β-TiFeH [Pmma], (001)-oriented surface, terminated by half a plane of H, with Ti beneath; r²SCAN; directionally averaged tensile surface stress 1.8 N/m
BaIn2Bi2 [P63/mmc]; r2SCAN+rVV10; interband part of Im ε(ω) at a photon energy of 0.5 eV 4.4; interband part of Im ε(ω) at a photon energy of 0.75 eV 4.1; interband part of Im ε(ω) at a photon energy of 1 eV 5.6; interband part of Im ε(ω) at a photon energy of 1.25 eV 6.8; interband part of Im ε(ω) at a photon energy of 1.5 eV 9.0; interband part of Im ε(ω) at a photon energy of 2 eV 16
Zr2Co12P7 [P-6]; r²SCAN; formation energy -0.73 eV atom⁻¹
AgCrHfS4 [Imma], at 600 K; r²SCAN; 50% quantile of the κL-weighted phonon frequency distribution 37 1/cm; 90% quantile of the κL-weighted phonon frequency distribution 164 1/cm